Computed values

Q: What does r2SCAN give for V7Co (I4/mmm)?
A: The volume is 12.8 Å³ per atom.

Task: estimate the HSE06 result for CsCuAuBr6 (P1).
Answer: calculated band gap 1.89 eV

Task: estimate the r2SCAN+rVV10 result for CsKAgI3 (P21/m).
Answer: nearest neighbours (Ag–I) 2.84 Å, nearest neighbours (K–I) 3.42 Å and nearest neighbours (Cs–I) 3.75 Å

Task: estimate the r2SCAN+U result for rhombohedral Fe₂O₆Sr₃ (#167).
Answer: electron density of states mass 8.6 m_e, effective density of conduction states at 300 K 6.3e+20 per cm³, distance to the next conduction band of its spin 0.29 eV, hole mass 3.2 m_e, hole density of states mass 4.6 m_e and effective density of valence states at 300 K 2.4e+20 per cm³

Task: estimate the r2SCAN result for orthorhombic B₄Mo₂TaV (#38).
Answer: elastic constant (C44) 232 GPa, elastic constant (C55) 206 GPa and elastic constant (C66) 260 GPa

Q: What does r2SCAN+rVV10 give for a Ca₃AsN (100) (Pnma)/GaP (110) (F-43m) junction?
A: The work of separation is 1.09 J/m², the shortest distance across is 1.92 Å and the interface dipole is -2.87 eV.

Q: What does r2SCAN give for tetragonal MgPd₄V (#123)?
A: The log moment slope with log volume is 1.55 and the hydrostatic bulk modulus is 146 GPa.

Task: estimate the r2SCAN result for orthorhombic BaCaGe₂Ni₃ (#51).
Answer: mean Bader basin volume (Ba) 27.7 Å³, mean Bader basin volume (Ca) 15.8 Å³, mean Bader basin volume (Ni) 15.8 Å³ and mean Bader basin volume (Ge) 24.6 Å³

Task: estimate the r2SCAN with HSE06 band edges result for the point defect Sc_Cu in orthorhombic BaCuS₃Sc (#63) (at the allowed chemical potentials that minimize its formation energy) (remark: further charges may be stable).
Answer: formation energy with Fermi level in mid gap 1.23 eV

Task: estimate the HSE06 result for the point defect P_Si in amorphous Si₄₂.₈₆N₅₇.₁₄ (remark: this method failed its lab check in oxides; a learned potential made the glass; the carrier often lies away from the defect).
Answer: standard deviation over sites of the transition level above valence band (+1/0) 0.50 eV

Q: What does r2SCAN give for triclinic CrS₁₄Si₂Y₆ (#1)?
A: The bulk over shear modulus is 2.09, the longitudinal sound speed is 5.56 km/s, the transverse sound speed is 3.01 km/s, the mean sound speed is 3.35 km/s, the Debye temperature is 363 K and the minimum lattice thermal conductivity is 0.85 W/(m K).

Q: What does r2SCAN+rVV10 give for CsAgPaTe4 (P21/m)?
A: The states at the Fermi level is 0.19 per eV per atom.

Q: What does HSE12+SOC give for a (110) slab of tetragonal Au₃Cu₂Ge (#123) (slab thickness = 8.8 Å) (remark: doubtful: it includes the strain energy of another functional's geometry)?
A: The surface energy is 0.85 J/m².

Task: estimate the phonons at Γ and the response to a field (r2SCAN+rVV10) result for orthorhombic Cd₂HgS₂Se (#36).
Answer: static permittivity, as AMSET was given it 12.1 and polar phonon's effective energy 24 meV

Q: What does r2SCAN+rVV10 shifted to the HSE06 gap give for Na2CaThSe4 (P2/m)?
A: The refractive index at long wavelengths is 2.32, the electronic permittivity is 5.37, the refractive index at 589 nm is 2.46, the birefringence at long wavelengths is 0.118, the birefringence at 589 nm is 0.146 and the onset of direct absorption at 1 per μm is 3.40 eV.

Task: estimate the MACE-MPA-0 (machine-learned potential) result for tetragonal Cd₂MoZn₄ (#139).
Answer: lowest optical phonon at the zone centre (negative if imaginary) 44.83 cm⁻¹